Ta₃Mo₂WB₆ (tantalum molybdenum tungsten boride) [C2, no. 5] by RPA@r2SCAN -> ΔEf -0.67 eV atom⁻¹
ScPdGe (scandium palladium germanide) [P6̄2m, no. 189] by r2SCAN meta-GGA -> average volume of scandium atoms by Bader partitioning 11.1 Å3, average volume of palladium atoms by Bader partitioning 20.2 Å3, average volume of germanium atoms by Bader partitioning 20.0 Å3
Zn2SiGeSe6 [R3] by HSE06+D3(BJ) -> calculated smallest valence-to-conduction band gap at the same k-point 1.138 eV
SrGaPO [P6₃mc, no. 186], 600 K by r2SCAN meta-GGA -> lattice heat conductivity 4.9 W/(m K), isotope-pure lattice thermal conductivity (LTC) 5.0 W/(m K), lattice thermal conductivity of a polycrystal with 100 nm grains 3.5 W/(m K), phononic thermal diffusivity 2.4 mm²/s, constant-volume heat capacity 2.04 MJ/(m³ K), heat-capacity-weighted mean anharmonic linewidth relative to frequency (%) 2.3